When BaCaMgWN₄ in P2₁/c is calculated with r2SCAN meta-GGA, the net magnetisation is 0.00 μB per formula unit. We ran r²SCAN+U on LiMn₂P₃O₁₀ in P2₁/m and found that its net magnetic moment is 0.00 μB/formula unit. When Ba₂ZrO₃ in Immm is calculated with r2SCAN meta-GGA, the net magnetic moment is 0.00 μB per formula unit. We ran DFT-LDA on V₃Fe₃Co₂ in P4̄m2 (remark: another spin order may be lower) and found that its total magnetic moment is 7.58 μB per formula unit. When Na₂PbTeO₆ in R3̄ is calculated with HSE06 hybrid DFT, the total spin moment per formula unit is 0.00 μB. When PbWTe₃ in P1̄ is calculated with r²SCAN+rVV10, the net moment per formula unit is 0.00 μB. When CaTi₈Sn₁₅O₃₂ in Cm is calculated with r²SCANh, the net magnetic moment is 0.00 μB per formula unit. When ZrVSe₂Te₂ in P2/m is calculated with HSE06 hybrid DFT (remark: another spin order may be lower), the magnetic moment is 1.38 μB per formula unit. When Hf₂TiV₂Se₁₀ in P3̄m1 is calculated with HSE06 hybrid DFT (remark: another spin order may be lower), the magnetic moment is 2.00 μB per formula unit. We ran r2SCAN meta-GGA on EuZrSe₃ in Pnma (remark: the magnetic order is undecided) and found that its total magnetic moment is 0.00 μB per formula unit. When CaFe8In4V2O24 in C2 is calculated with r²SCAN+U, the total spin moment per formula unit is 0.00 μB. When HfNi5 in F-43m is calculated with r2SCAN meta-GGA, the total spin moment per formula unit is 1.49 μB. We ran r²SCAN+rVV10 on TiGeSi₂O₈ in P4̄m2 and found that its net magnetisation is 0.00 μB per formula unit. When copper(II) niobate (CuNb₂O₆) in Immm is calculated with r2SCAN meta-GGA, the magnetic moment per formula unit is 0.00 μB. We ran rMS-RPBEl on CoInO₄ in P2₁/c (remark: another spin order may be lower) and found that its magnetic moment per formula unit is 2.00 μB. When iridium monoboride (IrB) in I4₁md is calculated with r2SCAN meta-GGA, the total spin moment is 0.00 μB/formula unit. We ran optB86b-vdW on CuI in P63/mmc and found that its total spin moment is 0.00 μB per formula unit. When La₁₂Co₆Ni in Im3̄ is calculated with r2SCAN meta-GGA, the magnetic moment is 0.89 μB/formula unit. We ran r²SCAN+rVV10 on ScUSe₄ in P2/m and found that its magnetic moment is 0.00 μB/formula unit. We ran r²SCAN+rVV10 on Ga₂SeS in Pmn2₁ and found that its magnetic moment is 0.00 μB/formula unit. When Cu₆Al₂CrTiO₁₀ in Cm is calculated with r²SCAN+U (remark: the magnetic order is undecided), the total spin moment is 2.0 μB/formula unit. When CsRhUS₃ in Cmcm is calculated with r²SCAN+rVV10, the total spin moment is 0.00 μB/formula unit. When K₃SnBS₅ in Cm is calculated with r²SCAN+rVV10, the total magnetic moment per formula unit is 0.00 μB. We ran DFT-LDA on V₂FeC₂ in Cmc2₁ (remark: another spin order may be lower) and found that its magnetic moment is 0.94 μB/formula unit.